Calculated properties

With r²SCAN+rVV10 with HSE06 band edges, we obtain for a substitutional S impurity at the As site in BaGa2As2 in P21/c (4e site at (0.29, 0.11, 0.97), most favorable growth conditions for the defect) (remark: further charges may be stable) a defect formation energy of the +1 charge state for EF at the valence band edge of 0.45 eV, a defect formation energy of the 0 charge state for EF at the valence band edge of 1.76 eV, a defect formation energy of the -1 charge state for EF at the valence band edge of 2.95 eV and a defect formation energy of the -3 charge state for EF at the valence band edge of 6.53 eV. Calculations on a substitutional Sn impurity at the In site in Bi2In4S9 in P-3c1 (Wyckoff 4d, x = 1/3, y = 2/3, z = 0.02) with r²SCAN with HSE06 band edges yield an unpaired-spin count for q = +1 of 0.00, an unpaired-spin count for q = 0 of 1 and an unpaired-spin count for q = -1 of 0.00. With r²SCAN, we obtain for Na2MgGeO4 in Pc (for T = 300 K) a lattice thermal conductivity along the a axis of 7.1 W/(m·K), a lattice thermal conductivity κl in the b direction of 6.2 W/(m·K) and a phonon thermal conductivity parallel to c of 8.3 W/(m·K). With r²SCAN, we obtain for La6In2C in Fm-3m (remark: the magnetic order is undecided) a net magnetization of 0.14 μ_B/atom. With r²SCAN+rVV10, we obtain for In5Ga2Bi5 in C2/m an ε′(633 nm) of -22 and an Im(ε) at 633 nm of 24. Calculations on Y2AuGe in P21/m with r²SCAN yield a maximum ρλ over the transport axes of 42.6 ×10⁻¹⁶ Ω m². Calculations on Mg2SeS in I-42d with r²SCAN yield a theoretical smallest valence-to-conduction band separation at the same k-point of 3.64 eV. With GGA-PBEsol, we obtain for CsAu2PSe4 in I222 (at 1.5 GPa) (remark: without LO-TO splitting) a top zone-centre optical mode of 420 1/cm. With r²SCAN, we obtain for LaCu5Ga7 in Imm2 a D_calc of 7.90 g/cm^3, a decomposition energy (negative if stable) of 46 meV/atom, a cohesive energy of 3.59 eV per atom and a Fermi-level density of states of 0.25 per eV per atom. With r²SCAN+rVV10, we obtain for Cs2TlSb2Cl9 in P-3m1 an ab-plane effective electron mass of 0.79 m0 and a c-axis electron effective mass of 0.62 m0. With r²SCAN, we obtain for Mn4Te3Se in P-6m2 a mean atoms-in-molecules (AIM) charge on Mn of 1.04 e, a mean atoms-in-molecules (AIM) charge on Te of -1.00 e and a mean atoms-in-molecules (AIM) charge on Se of -1.15 e. Calculations on Ta14NbMo in Cmmm with r²SCAN yield a bare intraband plasma frequency ħω_p of 6.65 eV, a minimum Drude plasma frequency over polarization directions of 5.58 eV, a lowest plasmon frequency of 22.17 eV, a −ε′/ε″ (633 nm) of 0.33, a total solar absorptance of an opaque surface of 32 % and a daylight transmittance of a 10 nm film of 37 %. With r²SCAN+rVV10, we obtain for BaYTe2 in R3m a per-atom electron population of the occupied Ba(5p) states of 6.0, a centroid of the occupied Ba 5p PDOS (EF = 0) of -14.76 eV, a per-atom electron population of the occupied Y(4d) states of 2.1, a per-atom electron population of the occupied Te(5s) states of 1.7, a centroid of the occupied Te 5s PDOS (EF = 0) of -12.13 eV and a per-atom electron population of the occupied Te(5p) states of 4.9. Calculations on Ag2HgGeTeSe3 in Cm with HSE06 + SOC yield a ni(300 K) of 2.3e+15 cm⁻³, a ni(600 K) of 2.8e+17 cm⁻³ and a ni(900 K) of 2e+18 cm⁻³. Calculations on Ba6SnGe2 in Immm with r²SCAN yield a mean atoms-in-molecules (AIM) charge on Ba of 0.99 e, a mean atoms-in-molecules (AIM) charge on Sn of -2.22 e and a mean atoms-in-molecules (AIM) charge on Ge of -1.65 e. Calculations on a NiFe2O4 (100) [spinel (110)]/LiAlSi (110) heterostructure with r²SCAN+rVV10 with HSE06 band edges yield a valence-band offset (NiFe2O4 minus LiAlSi) of -1.41 eV and a conduction-band offset (NiFe2O4 minus LiAlSi) of 0.64 eV.